First-principles data

Compound & Space group & System & Theory & Result \\
\hline
ScNi$_{5}$ & F$\bar{4}$3m & ε$_{biax}$ = +0.8% in the (111) plane & DFT (r2SCAN) & lowest optical phonon frequency at Γ (imaginary shown as negative) 104.9 cm^-1 \\
Sc$_{3}$Bi$_{2}$S & Immm & - & DFT (r2SCAN) & lowest optical phonon frequency at Γ (imaginary shown as negative) 35.47 cm^-1 \\
RbYS$_{2}$ & P6$_{3}$/mmc & ε$_{biax}$ = +2.25% in the (10$\bar{1}$0) plane & hybrid DFT (HSE06) & lowest optical phonon frequency at Γ (imaginary shown as negative) 40.26 cm^-1 \\
MoSi2-type Au$_{2}$Al & - & ε$_{biax}$ = -1% in the (001) plane & DFT (r2SCAN) & lowest optical phonon frequency at Γ (imaginary shown as negative) 85.71 cm^-1 \\
BaRuAs & P4/nmm & ε$_{biax}$ = -2% in the (001) plane & DFT (r2SCAN) & lowest optical phonon frequency at Γ (imaginary shown as negative) 61.64 cm^-1 \\
BaBi2O4 & C2/m & - & rVV10 & lowest optical phonon frequency at Γ (imaginary shown as negative) 39.89 cm^-1 \\
WSnO4 & Pnna & +1.5% biaxial strain in the (001) plane, other dimensions held & DFT (r2SCAN) & lowest optical phonon frequency at Γ (imaginary shown as negative) -36.43 cm^-1 \\
ordered Zr$_{0.75}$Hf$_{0.25}$O$_{2}$ & Pmm2 & strained +3% in shear between [100] and [010] & DFT-PBEsol & lowest optical phonon frequency at Γ (imaginary shown as negative) 84.87 cm^-1; ⟨ε$_{∞}$⟩ 5.486; polarization-averaged long-wavelength refractive index 2.342 \\